Computed values

Within PBEsol, quasi-harmonic to first order, at constant pressure, with the electrons' part, if any, the lanthanum thorium phosphide LaThP2 [R-3m, no. 166] is found to have a heat capacity at constant pressure at 300 K by PBEsol of 95.2 J/(mol K).
NaHoGa4 intermetallic [P-6m2, no. 187] was studied in PBEsol, quasi-harmonic to first order, at constant pressure, with the electrons' part, if any, where its heat capacity at constant pressure at 300 K by PBEsol equals 147.0 J/(mol K).
Nb4TaSb2Te2 [C2/m, no. 12] was studied in PBEsol, quasi-harmonic to first order, at constant pressure, with the electrons' part, if any, where its heat capacity at constant pressure at 300 K by PBEsol equals 218.7 J/(mol K).
Within PBEsol, quasi-harmonic to first order, at constant pressure, with the electrons' part, if any, cesium lead fluoride (CsPbF3) [R3c, no. 161] is found to have a heat capacity at constant pressure at 300 K by PBEsol of 125.5 J/(mol K).